First-principles data

Ca4YPd5 (P4/mmm) was studied in DFT (r2SCAN), where its average Bader volume of Ca equals 13.6 Å³, its average Bader volume of Y equals 15.1 Å³ and its average Bader volume of Pd equals 29.2 Å³.
Within DFT (r2SCAN), NiMn2P (No. 82) is found to have an average Bader volume of Mn of 11.1 Å³, an average Bader volume of Ni of 12.6 Å³ and an average Bader volume of P of 16.2 Å³.
C16H11NO (No. 2) was studied in r2SCAN+rVV10, where its average Bader volume of C equals 12.0 Å³, its average Bader volume of H equals 6.0 Å³, its average Bader volume of O equals 16.1 Å³ and its average Bader volume of N equals 14.7 Å³.
Cd2Cs (No. 74) was studied in DFT (r2SCAN), where its average Bader volume of Cs equals 39.3 Å³ and its average Bader volume of Cd equals 36.0 Å³.
La2Sb (No. 139) was studied in r2SCAN+rVV10, where its average Bader volume of La equals 27.9 Å³ and its average Bader volume of Sb equals 41.6 Å³.
MgNa6O4 (No. 186) was studied in DFT (r2SCAN), where its average Bader volume of Na equals 9.0 Å³, its average Bader volume of Mg equals 4.9 Å³ and its average Bader volume of O equals 21.2 Å³.
MnPtZn2 (Pmmn) was studied in DFT (r2SCAN), where its average Bader volume of Mn equals 11.3 Å³, its average Bader volume of Pt equals 21.0 Å³ and its average Bader volume of Zn equals 12.3 Å³.
Within r2SCAN+rVV10, CuBa2LiAs2 (No. 187) is found to have an average Bader volume of Li of 3.9 Å³, an average Bader volume of Ba of 27.8 Å³, an average Bader volume of Cu of 19.0 Å³ and an average Bader volume of As of 37.8 Å³.
InAuPtLa (No. 216) was studied in DFT (r2SCAN), where its average Bader volume of La equals 19.5 Å³, its average Bader volume of Pt equals 25.8 Å³, its average Bader volume of Au equals 24.5 Å³ and its average Bader volume of In equals 19.8 Å³.
Within r2SCAN+rVV10, MgYCsSe3 (No. 63) is found to have an average Bader volume of Cs of 38.6 Å³, an average Bader volume of Y of 15.3 Å³, an average Bader volume of Mg of 6.3 Å³ and an average Bader volume of Se of 41.8 Å³.
BiAu2Pd9 (No. 123) was studied in DFT (r2SCAN), where its average Bader volume of Pd equals 15.5 Å³, its average Bader volume of Au equals 17.4 Å³ and its average Bader volume of Bi equals 18.0 Å³.
Au2AgBa3 (No. 65) was studied in DFT (r2SCAN), where its average Bader volume of Ba equals 28.1 Å³, its average Bader volume of Ag equals 35.2 Å³ and its average Bader volume of Au equals 37.0 Å³.